Crystal & Space group & System & Theory & Remark & Result & lab value \\
\hline
half-Heusler HfPtGe & - & - & MACE-MPA-0 (machine-learned potential) & - & volume 20 Å³ per atom & - \\
SrHBr & P4/nmm, #129 & - & a calculation of Eu²⁺'s light (r2SCAN+U ΔSCF and a learned potential's force constants) & - & width of Eu²⁺'s emission band at 300 K 359 meV & - \\
hcp Ag & - & - & PBEsol & - & bulk modulus 117 GPa & Ag (fcc, Fm-3m): bulk modulus 101 GPa (298 K) \\
SrReN$_{3}$ & R3c, #161 & - & at 0 K, r2SCAN & - & largest clamped Pockels coefficient r 12.19 pm/V; largest clamped n³r 332.5 pm/V; clamped n³r over the permittivity along the field in the best direction 16.29 pm/V & - \\
Cs2CdBr6 & P2/m & - & DD-r2SCANH with spin-orbit coupling & - & calculated band gap 3.4 eV & - \\
KZn4P3 & R-3m & - & HSE06 & - & calculated least direct gap 1.42 eV & - \\
Tl$_{3}$PS$_{4}$ & P-1, #2 & - & r2SCAN & - & net moment 0.0 μB per atom & - \\
ScCuSn & F-43m & - & PBEsol & without LO-TO splitting & top optical phonon 231 cm⁻¹ & - \\
PbCl2-type BaBrCl & - & - & HSE06 & - & calculated band gap 5.6 eV & - \\
ErPt$_{2}$Si$_{2}$ & P4/nmm, #129 & - & PBE & 4f moments left out & net moment 0.0 μB per atom & - \\
MoSi2P4 & P63/mmc & - & G0W0 with spin-orbit coupling & - & calculated band gap 1.1 eV & - \\
BaMgHgAs$_{2}$ & Pnma, #62 & - & HSE06 & - & calculated least direct gap 1.02 eV & - \\
CaRuO$_{3}$ & Pnma, #62 & - & PBE & - & largest atomic moment 1.09 μB; magnetisation 0.40 T; size of the spin polarisation at Fermi level 79 %; lead of parallel spins over the best other order 5 meV per magnetic atom & - \\
Ti$_{2}$CGe MAX phase & P6$_{3}$/mmc, #194 & - & PBE & doubtful: it includes the strain energy of another functional's geometry & energy of formation -0.9 eV per atom & - \\
Na2As2SeS3 & P1 & start: r²SCAN & GW (G0W0@r2SCAN) & - & calculated band gap 2.7 eV & - \\
K$_{3}$InAs$_{2}$ & Ibam, #72 & - & r2SCAN & - & density 3.13 g/cm³; energy above competing phases -25 meV/atom; cohesive energy 2.39 eV/atom & - \\